DFT results

Compound & Space group & Theory & Remark & m$_{h}$* (harmonic average over directions) [m₀] \\
\hline
Ag$_{3}$AsS$_{4}$ & I$\bar{4}$2m & HSE06 & doubtful & 0.911 \\